compound, symmetry, theory, remark, result
BaAuAgGe2, F222, PET-OMat-S (machine-learned potential), -, V/N 23.6 Å3/atom
Cd4PbS4Se, R3m, hybrid DFT (HSE06), without LO-TO splitting, highest optical phonon frequency at Γ 298 cm-1